DFT results

Crystal	Space group	Functional	Reflectance at 450 nm [%]	Reflectance at 550 nm [%]	Reflectance at 633 nm [%]	Reflectance at 650 nm [%]
Ti₂Au₈Al	Immm	r²SCAN	52	51	52	53